DFT (r2SCAN) gives trigonal NaBe2In3F8 (P-3m1) an energy above hull (E_hull) of 63 meV atom⁻¹, a cohesive energy of the solid of 4.32 eV/atom and a ρ of 4.26 g/cm3.